DFT results

| Compound | Symmetry | System | Theory | Remark | Result |
|---|---|---|---|---|---|
| Pb2V3O9 | Cc | - | r2SCAN+U | - | net magnetic moment 0.0 μB/atom |
| Rb6AlP3 | P21/m | - | r2SCAN+rVV10 | - | field gradient Vzz (Al) 5.27 ×10²¹ V/m²; field gradient's asymmetry (Al) 0.16; quadrupole coupling size (Al) 18.7 MHz; highest NQR line (Al) 5.57 MHz |
| Ti4C3N | R-3m | - | DFT-r2SCAN | - | root-mean-square Fermi velocity 6.71 10⁵ m/s; plasma frequency along a 4.88 eV; plasma frequency along b 4.88 eV; plasma frequency along c 3.55 eV |
| ordered MgSn0.5Ge0.5O3 | C2/m | 1/1 superlattice | DFT-r2SCAN | - | median energy of the optical transitions 10.59 eV |
| NaAl(PO4)F | C2/c | holes | HSE06+SOC | - | highest power factor over relaxation time (300 K) 10 ×10¹⁰ W/(m K² s); highest power factor over relaxation time (600 K) 18 ×10¹⁰ W/(m K² s); highest power factor over relaxation time (900 K) 21 ×10¹⁰ W/(m K² s) |
| CsNdS4 | P4/nbm | - | r2SCAN+rVV10 | - | nearest neighbours (S–S) 2.10 Å; nearest neighbours (Nd–S) 2.94 Å; nearest neighbours (Cs–S) 3.58 Å |
| TiTa5Mn6 | Cmmm | - | DFT-r2SCAN | - | colour CIELAB (L*) 82; colour CIELAB (a*) -1; colour CIELAB (b*) -1; colour CIELAB (C*) 2 |
| ordered Cd0.5Zn0.5Te | P3m1 | - | r2SCAN+rVV10 | - | electron density of states mass 0.11 m_e; effective density of conduction states at 300 K 9.5e+17 per cm³; distance to the next conduction band 0.83 eV; hole mass 0.77 m_e; hole density of states mass 1.3 m_e; effective density of valence states at 300 K 3.6e+19 per cm³ |
| MoReS3Se | P2/m | atomically thin sheet, 1L | r2SCAN+D3(BJ) | - | cleavage energy 0.5 J/m2 |
| Ge2Te3 | C2/c | - | rev-vdW-DF2 | - | volume 32 Å³/atom |
| Ca3AgAu4 | P4/mmm | - | DFT-r2SCAN | - | elastic constant (C11) 97.1 GPa; elastic constant (C12) 40.1 GPa; elastic constant (C13) 54.5 GPa; elastic constant (C33) 80.9 GPa; elastic constant (C44) 27.2 GPa; elastic constant (C66) 14.0 GPa |
| I4/mcm Ta2Ni(211) on Fm-3m Mg2Si(110) | - | - | r2SCAN+rVV10 with HSE06 band edges | this method failed a lab check: a barrier's change between two metals on one substrate | electron barrier 0.26 eV; hole barrier 0.28 eV |
| LiVO(PO4)·2H2O | Cmce | - | r2SCAN+U | - | net magnetic moment 0.1 μB/atom |
| Ag3Bi4O12 | Im-3 | - | DFT-r2SCAN | - | permittivity at 633 nm (ε1) 1.8; permittivity at 633 nm (ε2) 5.5 |
| Lu5Ge3 | P63/mcm | - | RPBE | - | volume 24 Å³/atom |
| Sm3Cu3Sb4 | I-43d | Mg-for-Cu substitution | a hydrogen-like model (on r2SCAN's band mass) | a hydrogen-like estimate; 4f levels left out | defect's donor level, below the conduction-band bottom 0.00 eV; defect's deepest level, from the nearer band edge 0.00 eV |
| ScIn2Se4 | R-3m | - | r2SCAN+rVV10 | - | formation energy -1.0 eV/atom |
| LaZr2N3 | I4/mmm | - | DFT-r2SCAN | - | resistivity times mean free path, ρλ (along c) 14.00 10⁻¹⁶ Ω m² |
| P63mc indium nitride (11-20) on Pmc21 InGaN2 (100) [wurtzite (11-20)] | - | - | r2SCAN+rVV10 | - | work of separation 3.76 J/m²; shortest distance across 1.95 Å; interface dipole -0.862 eV |
| RhInGa | Pnma | - | DFT-r2SCAN | - | reflectance (450 nm) 48 %; reflectance (550 nm) 48 %; reflectance (633 nm) 49 %; reflectance (650 nm) 49 % |
| ordered Si2.5Ge0.5P4 | R-3m | - | DFT-PBEsol | - | bulk modulus 106 GPa |
| MnAl2Po4 | I-42m | - | r2SCAN+rVV10 shifted to the HSE06 gap | - | refractive index at long wavelengths 3.03; electronic permittivity 9.18; refractive index at 589 nm 3.43; birefringence at long wavelengths 0.011; birefringence at 589 nm 0.337; onset of direct absorption at 1 per μm 1.22 eV |
| Ti2Pt2Cu2ZnAl | P-4m2 | - | DFT-r2SCAN | - | states at the Fermi level per eV per atom of its element (Ti 3d) 1.68; states at the Fermi level per eV per atom of its element (Pt 5d) 0.22; states at the Fermi level per eV per atom of its element (Cu 3d) 0.28; states at the Fermi level per eV per atom of its element (Zn 3d) 0.009; states at the Fermi level per eV per atom of its element (Al 3p) 0.36 |
| NaAg4Br5 | I4/mmm | - | GFN1-xTB (tight binding) | without LO-TO splitting | highest zone-center phonon frequency 170 cm-1 |
| SrV3O9 | C2221 | - | DFT-r2SCAN | - | electron mass (along b) 5.2 m_e; electron mass (along a) 7.0 m_e; electron mass (along c) 7.8 m_e |
| KClO2 | Cmcm | - | AFQMC on cohesion (against r2SCAN) | - | correction by AFQMC to the cohesive energy -0.05 eV per atom |
| Cu2Te2Se5 | C2/m | - | r2SCAN+rVV10 | - | volume 25 Å³/atom |
| Ca2Mg3In | R-3m | - | DFT-r2SCAN | - | bulk modulus 35 GPa |
| Ca2AuTe | Cmcm | - | r2SCAN+rVV10 | - | theoretical band gap with spin-orbit coupling 0.00 eV |
| La2ZnSb4 | P-4m2 | - | r2SCAN+rVV10 | - | colour CIELAB (L*) 72; colour CIELAB (a*) -1; colour CIELAB (b*) -1; colour CIELAB (C*) 2 |
| RaB6 | Pm-3m | - | r2SCAN with spin-orbit coupling | - | inversion energy by r2SCAN (negative if inverted) 0.36 eV |
| InGaS2 | Pmn21 | - | DD-RSH-CAM with spin-orbit coupling | - | theoretical band gap 2.6 eV |